Computed values

HSE06+BSE predicts that Tl2ZrBr6 (space group R-3) has a binding energy of the lowest zero-momentum exciton of 0.857 eV, an optical gap (lowest bright exciton) of 2.979 eV and a refractive index n at 589 nm with electron-hole interaction of 2.448.
r2SCAN shifted to the HSE06 gap gives Dy₂GeO₅ (space group #15) (remark: 4f levels left out) a photon energy hν at the 1 per micron onset of direct absorption of 5.96 eV, a theoretical optical absorption onset relative to Eg of 0.20 eV, a photon energy hν at the 10 per micron onset of direct absorption of 6.79 eV, an α_direct at λ = 589 nm of 0.00 per μm and a photovoltaic efficiency limit of a 0.5 μm film from direct optical transitions of 0.0 %.
HSE06 hybrid DFT predicts that Hf substituting for Au in Au3Cu (space group Pm-3m) (1 in 24) has a substitutional energy of -0.99 eV.
PET-MAD-S 1.6 (machine-learned potential) gives BaCaF4 (space group I41/amd) a lowest q = 0 optical phonon frequency ν_opt (minus sign if imaginary) of 45.73 1/cm.
r2SCAN meta-GGA predicts that N₂RuZr₄ (space group #63) has a number of 4d electrons per zirconium atom in filled states of 2.7, a zirconium 4d band centre (filled states only, Fermi level at zero) of -2.60 eV, a number of 4d electrons per ruthenium atom in filled states of 7.3, a ruthenium 4d band centre (filled states only, Fermi level at zero) of -2.52 eV, a number of 2p electrons per nitrogen atom in filled states of 4.1 and a nitrogen 2p band centre (filled states only, Fermi level at zero) of -4.74 eV.
r2SCAN+U+rVV10 gives Cl₆MgMnRb (space group #5) an atomic volume of 28.0 Å³ per atom.
r2SCAN+rVV10 predicts that ordered CdSe₀.₂₅S₀.₇₅ (space group #160) has an elastic stiffness C11 of 87.1 GPa, an elastic stiffness C12 of 49.6 GPa, an elastic stiffness C13 of 44.5 GPa, an elastic stiffness C33 of 92.8 GPa, an elastic stiffness C44 of 13.3 GPa and an elastic stiffness C14 of 7.2 GPa.
r2SCAN meta-GGA gives CoB (space group Cmcm) an ε′(633 nm) of 9.3 and an imaginary part of the dielectric function at 633 nm of 25.
r2SCAN+rVV10 gives Ac₂Cs₃S₆Sc (space group #12) a ΔE_hull of 40 meV/atom, a cohesive energy of 4.82 eV/atom, a density of 4.79 g/cc and an E_form (SOC) of -2.092 eV/atom.
PBE0 predicts that ClCrO (space group #59) has a m_spin(Cr) of 2.47 μ_B.
r2SCAN meta-GGA gives InO₈P₂Y (space group #119) a frequency of the most intense Raman mode of 1007 1/cm, an area fraction of the most intense Raman line in per cent of 28, an absolute Raman efficiency of the dominant peak of 42 ×10⁻⁹ per cm per sr, a total Raman efficiency S_tot of 150 ×10⁻⁹ per cm per sr and a ⟨ε∞⟩ of 3.21.
r2SCAN+rVV10 gives Nb₃Pt(100) deposited on CaHI(001) a d_min (film–substrate) of 2.98 Å and a potential step due to the interface dipole of 1.10 eV.
r2SCAN+rVV10 predicts that C₂H₈ONI (space group #2) has a mean force-constant self-term for C of 829 N/m, a mean force-constant self-term for H of 241 N/m, a mean force-constant self-term for O of 491 N/m, a mean force-constant self-term for N of 957 N/m and a mean force-constant self-term for I of 31 N/m.
DFT (PBEsol) predicts that RuIn3 (space group P42/mnm) (-0.8% uniaxial strain along [100]) has a theoretical band gap of 0.17 eV.
r2SCAN meta-GGA gives monazite-type LaAsO4 (space group P21/c) an avg. Bader charge (La) of 2.31 e, an avg. Bader charge (As) of 2.82 e and an avg. Bader charge (O) of -1.28 e.
r2SCAN meta-GGA gives B₄BaIr₄ (space group #86) an elastic stiffness C16 of 12.0 GPa.
r2SCAN meta-GGA gives Ba₂FNbO₉P₂ (space group #4) a B0 of 47 GPa.
HSE06 hybrid DFT gives Nb replacing Ga in In0.1429Ga0.1429Zn0.1429O0.5714 glass (mean over sites) (remark: this method missed its lab check; a learned potential made the glass; only 1 of 6 sites gave a value) a vertical charge transition level above the VBM, charge +1 to +2 of 1.87 eV and a vertical charge transition level below the CBM, charge +1 to +2 of 0.83 eV.
r2SCAN+U gives Ce₂K₅NaO₂₄S₆ (space group #12) an average phonon frequency of the K atoms of 127 1/cm, an average phonon frequency of the Na atoms of 196 1/cm, an average phonon frequency of the Ce atoms of 129 1/cm, an average phonon frequency of the S atoms of 681 1/cm and an average phonon frequency of the O atoms of 498 1/cm.
r2SCAN meta-GGA gives CaGe₂MnNi (space group #119) a plasma frequency of 2.32 eV, a Fermi-surface rms average of vF of 3.03 ×10⁵ m/s, an interconnect figure of merit ρλ of 29.4 ×10⁻¹⁶ Ω m², a smallest principal plasma frequency of 2.03 eV, a max. plasma freq. of 2.45 eV and a ρλ product along the best axis of 26.2 ×10⁻¹⁶ Ω m².
r2SCAN meta-GGA gives O₇Ru₂Yb₂ (space group #227) an interband contribution to ε2 at 3 eV of 3.8 and an interband contribution to ε2 at 5 eV of 4.1.
r2SCAN meta-GGA predicts that Cu₃NiY₄ (space group #6) has a small-sphere absorption in water over the 400–700 nm range of 23 μm²/μm³ and a small-sphere absorption in water over the 700–1350 nm range of 5.7 μm²/μm³.
rev-vdW-DF2 predicts that TiSn2Te6 (space group R-3) has a theoretical band gap of 0.00 eV.
r2SCAN meta-GGA predicts that BaGe₂Pt₅ (space group #71) has a reflectance at 450 nm of 53 %, a reflectance at 550 nm of 55 %, a reflectance at 633 nm of 55 % and a reflectance at 650 nm of 55 %.
RS-DDH gives O₆Ra₂SnZr (space group #225) a theoretical width of the largest electronic gap close to EF of 6.116 eV and a theoretical E_LUMO − E_HOMO of 6.116 eV.
r2SCAN meta-GGA gives ZrTaB3 (space group Cmcm) an ε′(633 nm) of 3.0 and an imaginary part of the dielectric function at 633 nm of 21.
r2SCAN+U gives Mo₂O₆Sc (space group #4) a main component Vzz of the EFG tensor at Sc of 5.09 ×10²¹ V/m², a scandium electric field gradient (EFG) asymmetry parameter of 0.26, a magnitude of the Sc quadrupole coupling constant of 27.1 MHz and a highest zero-field quadrupole resonance frequency of the Sc nuclei of 5.76 MHz.
r2SCAN meta-GGA gives MoPt₄Rh₄ (space group #1) a ρλ product along the least favorable axis of 11.8 ×10⁻¹⁶ Ω m².
HSE06 hybrid DFT predicts that Ac2ScN3 (space group C2/c) has a theoretical band gap of 2.65 eV.
r2SCAN meta-GGA gives Fe₁₃Si₂ (space group #2) a B0 of 171 GPa.
HLE17 predicts that FeI₄Li (space group #82) (remark: not the ground state) has a magnetic moment of 0.83 Bohr magnetons per atom.
r2SCAN meta-GGA predicts that Sm2ThS5 (space group Pnma) (at 300 K) has a cubic-to-harmonic force ratio in percent at classical thermal displacements of 16, a four-phonon share of heat-carrying phonon scattering in per cent of 5 and an off-diagonal contribution to lattice thermal conductivity in percent of 14.